Simulation summary

Formula, Symmetry, Case, Theory, Remark, Result
YBiP2O8, I-4m2, "F atom occupying an O lattice site, site 8i at 0.17 0 0.66", r²SCAN with HSE06 band edges, further charges may be stable, (−1/+1) CTL above the VBM 4.04 eV; (−1/+1) CTL below the CBM 2.20 eV
Zn2TeSe, I-42d, N atom occupying a Se lattice site, r²SCAN+rVV10 with HSE06 band edges, -, (−1/0) CTL above the VBM 0.06 eV; (−1/0) CTL below the CBM 2.23 eV
3C-SiC, -, P atom occupying a Si lattice site complexed with interstitial H, HSE06 hybrid DFT, -, (0/+2) CTL above the VBM 1.35 eV; (0/+2) CTL below the CBM 0.88 eV
BGO (Bi4Ge3O12), -, antisite Ge on the Bi sublattice, HSE06 hybrid DFT, further charges may be stable, (−1/+1) CTL above the VBM 2.22 eV; (−1/+1) CTL below the CBM 2.74 eV